Computed values

When F_O in Ruddlesden–Popper Sr₃Ti₂O₇ (#139) (4e site, x = 0, y = 0, z = 0.31, in the growth limit that most favours the defect) is calculated with r²SCAN with HSE06 band edges, the formation energy E_f of the defect with charge +1 for a Fermi level at the top of the valence band is -3.53 eV and the formation energy E_f of the defect with charge 0 for a Fermi level at the top of the valence band is -0.09 eV.